Measurements on CuAlSe2 (I-42d) find an electronic permittivity of 6.3 (298 K, from refractive index squared) and a refractive index of 2.6 (chalcopyrite).
Q: What does HSE06 hybrid DFT give for chalcopyrite copper aluminum selenide?
A: The electronic permittivity is 6.34, the refractive index is 2.52, the birefringence is 0.007, the reflectance below the gap is 0.186 and the electronic polarisability is 13.2 Å³ per formula unit.

Q: What does PET-OMAD-S (machine-learned potential) give for Y3In3ZrTe8 (R-3m) (remark: without LO-TO splitting)?
A: The top optical phonon is 195 cm⁻¹.

Task: estimate the r2SCAN meta-GGA result for Sn<sub>2</sub>SiGe<sub>5</sub> (Cm) (+1% equibiaxial strain in (001)).
Answer: lowest optical phonon at the zone centre (negative if imaginary) 51.13 cm⁻¹

Task: estimate the r2SCAN meta-GGA result for MnAuZn4 (P6/mmm).
Answer: net moment 0.00 μB per atom